Ba₃Pb₂(BO₃)₃Br (C222₁, no. 20) / r2SCAN meta-GGA (remark: signs depend on the cell's orientation) / piezoelectric strain coefficient (d14): 6.4 pC/N / piezoelectric strain coefficient (d25): 3.7 pC/N / piezoelectric strain coefficient (d36): -6.0 pC/N
Cu2CrS4 (P-42m) / r²SCAN+rVV10 and r²SCAN (remark: signs depend on the cell's orientation) / piezoelectric strain coefficient (d14): 8.7 pC/N / piezoelectric strain coefficient (d36): 7.2 pC/N